DFT results

CrVO4-type VPO4 in Cmcm (start: r²SCAN) was studied in spin-polarised G0W0@r2SCAN, where its E(lowest empty d) − E_CBM (G0W0, r2SCAN starting point) equals 0.00 eV.